DFT results

r2SCAN predicts that RhPt<sub>3</sub>Sb<sub>4</sub> in P2/m has a colour CIELAB (L*) of 83, a colour CIELAB (a*) of 0.00, a colour CIELAB (b*) of 7 and a colour CIELAB (C*) of 7.
r2SCAN predicts that Sc4Ru2GaSn in R-3m has a computed band gap of 0.00 eV.
PBEsol predicts that SrAgIn<sub>2</sub>Sn in I4mm has a volume of 26.2 Å³/atom.
r2SCAN predicts that Hf<sub>2</sub>Zn<sub>3</sub> in Cmcm has a states at Fermi level with spin-orbit coupling of 0.63 per eV per atom and a cohesive energy with spin-orbit coupling of 3.54 eV/atom.
MACE-MPA-0 (machine-learned potential) predicts that Pd2Ni3 in R-3m has a shear modulus (Hill average) of 68.77 GPa, a Young's modulus (Hill average) of 183.3 GPa, an elastic constant C11 of 300.1 GPa, an elastic constant C12 of 138.3 GPa, an elastic constant C13 of 116.3 GPa and an elastic constant C33 of 305.7 GPa.
DD-RSH-CAM predicts that ordered Cs<sub>0.5</sub>K<sub>0.5</sub>CaSb in P4mm has a computed band gap of 2.42 eV.
r2SCAN shifted to the HSE06 gap gives Ag2SeS3 in Cc a refractive index at 589 nm (nearly perpendicular to the ab plane) of 2.71, a refractive index at 589 nm (along b) of 3.14 and a refractive index at 589 nm (at 4° from a) of 3.20.
r2SCAN+rVV10 predicts that C<sub>9</sub>H<sub>16</sub>B<sub>10</sub>N<sub>2</sub> in P-1 has a volume of 8.9 Å³/atom.
r2SCAN predicts that LaMg<sub>8</sub>Zn<sub>4</sub> in I4/mmm has a phonon-limited resistivity at 300 K of 14.0 μΩ cm.
r2SCAN+U predicts that CuTa2O6 in P-1 has a volume of 12.4 Å³/atom.
r2SCAN gives Ba2AlNbS6 in R-3m a mean Bader charge (Ba) of 1.56 e, a mean Bader charge (Al) of 2.39 e, a mean Bader charge (Nb) of 2.07 e and a mean Bader charge (S) of -1.26 e.
r2SCAN+U predicts that NaCaCeCl<sub>6</sub> in P-31c has a volume of 29.3 Å³/atom.
vdW-DF-cx gives YZr3 in P4/mmm a formation energy of 0.09 eV/atom.
r2SCAN predicts that L12-ordered CoPd<sub>3</sub> has a volume of 14.2 Å³/atom.
r2SCAN+rVV10 predicts that Rb2CeTbSe4 in P2/m (remark: 4f levels left out) has an energy above hull of 5 meV/atom, a density of 5.16 g/cm³ and a net moment without the 4f moments of Tb of 1 μB per formula unit.
r2SCAN gives MgAl<sub>2</sub> in I4<sub>1</sub>/amd a states at the Fermi level of 0.39 per eV per atom.
r2SCAN+rVV10 gives AgIn<sub>5</sub>Se<sub>4</sub>S<sub>4</sub> in P-42m a field gradient Vzz (Ag) of -1.51 ×10²¹ V/m², a field gradient's asymmetry (Ag) of 0.00, a field gradient Vzz (Se) of -24.6 ×10²¹ V/m², a field gradient's asymmetry (Se) of 0.29, a field gradient Vzz (S) of -8.13 ×10²¹ V/m² and a field gradient's asymmetry (S) of 0.14.
r2SCAN gives Mg<sub>2</sub>RhIr<sub>2</sub>Zn<sub>5</sub> in P4/mbm a states at the Fermi level per eV per atom of its element (Rh 4d) of 0.65, a states at the Fermi level per eV per atom of its element (Ir 5d) of 0.38 and a states at the Fermi level per eV per atom of its element (Zn 3d) of 0.009.
r2SCAN gives VW in P4/nmm a colour CIELAB (L*) of 79, a colour CIELAB (a*) of 1, a colour CIELAB (b*) of 1 and a colour CIELAB (C*) of 1.
r2SCAN predicts that Ir<sub>2</sub>AuZn<sub>8</sub> in Cmmm has a states at the Fermi level per eV per atom of its element (Ir 5d) of 0.58, a states at the Fermi level per eV per atom of its element (Au 5d) of 0.042 and a states at the Fermi level per eV per atom of its element (Zn 3d) of 0.009.
rMS-RPBEl gives Ru2MnGa in Fm-3m (on the lattice of Co2MnGa) a density of states within about 0.2 eV of the Fermi level of 0.214 states/eV per atom, a mean Fermi velocity of 4.152 10⁵ m/s, a spin polarisation near the Fermi level of 62.38 % and a largest spin moment on one atom of 2.245 μB.
r2SCAN predicts that a neutral missing silicon atom in N-melilite (Y<sub>2</sub>Si<sub>3</sub>O<sub>3</sub>N<sub>4</sub>) (lattice site 4e, (x, y, z) = (0.36, 0.86, 0.05), at the Si-rich chemical potential) has a formation energy of 8.22 eV.
HSE06 gives RbHg2I in Cmcm a computed band gap of 1.40 eV.
r2SCAN gives LaY<sub>2</sub>Mg<sub>6</sub> in P6/mmm an elastic constant (C11) of 88.9 GPa, an elastic constant (C12) of 18.2 GPa, an elastic constant (C13) of 20.2 GPa, an elastic constant (C33) of 55.5 GPa and an elastic constant (C44) of 19.2 GPa.
r2SCAN+rVV10 gives Na<sub>2</sub>PdSe<sub>2</sub> in Immm a density of 4.74 g/cm³, an energy above competing phases of 13 meV/atom and a cohesive energy of 3.35 eV/atom.
r2SCAN predicts that Zr2ZnC in R-3m has an interband ε2 (3 eV) of 16 and an interband ε2 (5 eV) of 9.1.
r2SCAN gives Ba<sub>2</sub>Sr<sub>4</sub>Ca<sub>3</sub> in Fmmm a quadrupole coupling size (Sr) of 12.3 MHz and a highest NQR line (Sr) of 2.02 MHz.
MACE-MPA-0 (machine-learned potential) gives M-fergusonite lutetium orthoniobate ((001) plane strained biaxially by +4.5%) a volume of 12.5 Å³/atom.
r2SCAN shifted to the HSE06 gap with spin–orbit coupling predicts that PH<sub>4</sub>I in P4/nmm has an onset of direct absorption at 1 per μm of 4.66 eV, a computed onset above band gap of 0.14 eV, an onset of direct absorption at 10 per μm of 4.92 eV, a direct absorption at 589 nm of 0.00 per μm and an efficiency of an ideal solar cell 0.5 μm thick by direct absorption of 0.0 %.
r2SCAN+U gives CaYNiO<sub>4</sub> in I4mm a unscreened plasma energy of free electrons of 2.11 eV, a least unscreened plasma energy over polarisations of 0.84 eV, a lowest plasmon of 1.90 eV, a width of clear window above plasmon of 0.00 eV, a sunlight absorbed by an opaque piece of 76 % and a daylight through a 10 nm film of 85 %.
r2SCAN predicts that PbSb2O6-type CaSb2O6 in P-31m has a quadrupole coupling size (Sb) of 64.3 MHz, a highest NQR line (Sb) of 19.3 MHz, a field gradient Vzz (O) of -9.23 ×10²¹ V/m², a field gradient's asymmetry (O) of 0.79, a quadrupole coupling size (O) of 5.71 MHz and a highest NQR line (O) of 1.56 MHz.
PBEsol predicts that ordered Hg<sub>0.4</sub>Zn<sub>0.6</sub>Se<sub>0.4</sub>S<sub>0.2</sub>Te<sub>0.4</sub> in P1 (Cm atomic arrangement with 54% mixed pairs) has a lattice constant a of 4.188 Å, a lattice constant b of 7.291 Å, a lattice constant c of 9.387 Å, a density of 6.608 g/cm³ and a mean distance to the nearest neighbour of 2.486 Å.